Cr2TiSe4 [C2/m] by r2SCAN → magnetic moment 8.00 μB per formula unit
K₂CrS₂ (potassium chromium sulfide) [Ibam, No. 72] by r2SCAN+rVV10 → total magnetic moment per formula unit 0.00 μB
K₂BaSnTe₄ (potassium barium tin telluride) [I-42m, No. 121] by r2SCAN+rVV10 → total spin moment 0.00 μB per formula unit
MgBe₂B₂N₄ [P4/m, No. 83] by PBE → total spin moment per formula unit 0.00 μB